Ba2SrCu2HgO6 in P4/mmm
functional: r2SCAN meta-GGA
spacing between the uppermost valence band and the next one of like spin: 0.00 eV

Ca3Zn2Sn7 in P2/m
functional: r2SCAN meta-GGA
C_abs/V of a small sphere in water (400–700 nm): 14 μm²/μm³
C_abs/V of a small sphere in water (700–1350 nm): 3.3 μm²/μm³

MgLa2SiO6 in C2/m
functional: r2SCAN meta-GGA
lowest optical phonon frequency at Γ (imaginary shown as negative): 27.06 cm^-1
average high-frequency dielectric constant: 4.365
static refractive index n(0) averaged over directions: 2.089

Fe3PdB2 in Fmm2
functional: DFT-LDA
electronic DOS in a window of about ±0.4 eV centered on the Fermi energy: 0.801 states/eV per atom
spin polarization around the Fermi energy: -31.81 %
maximum atom-resolved spin moment: 2.112 μ_B

L21 Fe2TiSi, holes
functional: r2SCAN+SOC
remark: The undoped crystal's own electrons and holes change the coefficient by 10 μV/K or more up to 10¹⁸ per cm³ at 600 K and up to 10¹⁹ at 900 K, and the second set's often at heavier doping and lower temperature too. Those values hang on the gap, and on giving electrons and holes the same relaxation time
absolute Seebeck coefficient S(T = 300 K) at doping level N = 1e+18 cm⁻³: 511 μV K⁻¹
absolute Seebeck coefficient S(T = 300 K) at doping level N = 1e+19 cm⁻³: 317 μV K⁻¹
absolute Seebeck coefficient S(T = 300 K) at doping level N = 1e+20 cm⁻³: 144 μV K⁻¹
absolute Seebeck coefficient S(T = 300 K) at doping level N = 1e+21 cm⁻³: 48 μV K⁻¹

TiOsGe in Ima2
functional: r2SCAN+DMFT at 600 K with a fixed double counting, paramagnetic
E_g (DMFT, paramagnetic): 0.0 eV
correlation-induced mass enhancement calculated with DMFT: 1.07
DMFT local moment μ_loc (instantaneous): 1.557 μ_B
long-lived local magnetic moment (DMFT): 0.09 μ_B

ScHf2Ni3 in P4/mmm
functional: r2SCAN meta-GGA
interband ε_2 at 0.5 eV: 78
interband ε_2 at 0.75 eV: 37
interband ε_2 at 1 eV: 25
interband ε_2 at 1.25 eV: 14
interband ε_2 at 1.5 eV: 8.1
interband ε_2 at 2 eV: 9.4

Mo2Ru7Co3 in Pm
functional: r2SCAN meta-GGA
formation enthalpy: 0.09 eV per atom

ZrI3 in Pmmn
functional: r2SCAN0
theoretical electronic band gap: 2.03 eV

ordered AlAs0.25Sb0.75 in P-4m2
functional: PET-MAD-S 1.6 (machine-learned potential)
lowest optical phonon frequency at Γ (imaginary shown as negative): 61.56 cm^-1
average κ_L at 300 K: 33.58 W/mK
in-plane (⊥ c) lattice thermal conductivity at 300 K: 36.07 W/mK
lattice thermal conductivity κ_L along c at 300 K: 28.61 W/mK
direction-averaged lattice contribution to the thermal conductivity at 300 K with every element isotopically pure: 34.36 W/mK

Ni5B16 in Pmma
functional: r2SCAN meta-GGA
bulk modulus: 253 GPa

HfAl4C4 in P-3m1
functional: r2SCAN meta-GGA
⟨V_Bader⟩(Hf): 11.2 Å³
⟨V_Bader⟩(Al): 4.3 Å³
⟨V_Bader⟩(C): 19.1 Å³

VIr7 in Fm-3m
functional: r2SCAN meta-GGA
bulk modulus: 356 GPa

PdPt2TeS4Se in P1
functional: rVV10
bulk modulus: 54 GPa

YRh4ZnAl2 in P4/mmm
functional: r2SCAN meta-GGA
interband ε_2 at 0.5 eV: 26
interband ε_2 at 0.75 eV: 25
interband ε_2 at 1 eV: 26
interband ε_2 at 1.25 eV: 26
interband ε_2 at 1.5 eV: 26
interband ε_2 at 2 eV: 22

YAsTe in Pnma
functional: r2SCAN+rVV10
band center ε_5s − E_VBM of occupied Te states: -11.25 eV
occupation n_5p per Te atom: 4.5
band center ε_5p − E_VBM of occupied Te states: -2.79 eV

LaPdAuGa2 in P4/nmm
functional: r2SCAN meta-GGA
R(450 nm): 45 %
R(550 nm): 59 %
R(633 nm): 62 %
R(650 nm): 62 %

YSc2SnN in P4/mmm
functional: r2SCAN meta-GGA
Fermi-level DOS projected onto Y 4d orbitals (per eV per Y atom): 0.81
Fermi-level DOS projected onto Sc 3d orbitals (per eV per Sc atom): 1.07
Fermi-level DOS projected onto Sn 5s orbitals (per eV per Sn atom): 0.013
Fermi-level DOS projected onto Sn 5p orbitals (per eV per Sn atom): 0.14
Fermi-level DOS projected onto N 2p orbitals (per eV per N atom): 0.077

Ba3CrO6 in Cmc21
functional: r2SCAN meta-GGA
root-mean-square displacement of barium atoms along a at 298 K: 0.116 angstrom
rms displacement of Ba along the b axis at 298 K: 0.121 angstrom
298 K rms displacement ⟨u_c²⟩^(1/2) of barium atoms: 0.112 angstrom
root-mean-square displacement of chromium atoms along a at 298 K: 0.120 angstrom
rms displacement of Cr along the b axis at 298 K: 0.110 angstrom
298 K rms displacement ⟨u_c²⟩^(1/2) of chromium atoms: 0.121 angstrom

non-crystalline Zr0.94Sc0.06Ox
functional: r2SCAN+rVV10
remark: a learned potential made the glass; this method failed its lab check; its conductivities tend to be low
harmonic (Allen-Feldman) thermal conductivity at 100 K: 0.501 W/mK
harmonic (Allen-Feldman) thermal conductivity at 150 K: 0.722 W/mK
harmonic (Allen-Feldman) thermal conductivity at 200 K: 0.877 W/mK
harmonic (Allen-Feldman) thermal conductivity at 250 K: 0.985 W/mK
harmonic (Allen-Feldman) thermal conductivity at 400 K: 1.15 W/mK
harmonic (Allen-Feldman) thermal conductivity at 500 K: 1.20 W/mK

Li3Pa3VSe8 in R-3m
functional: r2SCAN meta-GGA
theoretical full band gap of the gapped spin channel: 2.28 eV

ZnO in F-43m, interstitial Zn
functional: HSE06 hybrid DFT
remark: further charges may be stable
E(2+/1+) - E_VBM: 2.28 eV
E_CBM - E(2+/1+): 0.12 eV
E(1+/0) - E_VBM: 2.37 eV
E_CBM - E(1+/0): 0.03 eV

CrS in P63/mmc, +2.4% biaxial strain in the (0001) plane, other dimensions held
functional: HSE06 hybrid DFT
electronic DOS in a window of about ±0.2 eV centered on the Fermi energy: 0.565 states/eV per atom
maximum atom-resolved spin moment: 3.187 μ_B
experiment: unstrained CrS (monoclinic, C2/c): ordered moment = 3.4 μB (for Cr, neutron diffraction)

Li2CeYTe4 in P2/m
functional: r2SCAN+rVV10 shifted to the HSE06 gap
theoretical absorption onset energy minus bandgap: 1.14 eV
direct-transition absorption onset at α = 10 × 10⁴ cm⁻¹: 3.26 eV
coefficient of direct absorption for 589 nm light: 0.35 per μm
maximum theoretical PV efficiency for a 0.5-micrometer-thick absorber (direct absorption only): 11.6 %